crystal	symmetry	functional	electron effective mass [m_e]
RaGd2PtO5	P4/mbm	DFT (r2SCAN)	2.10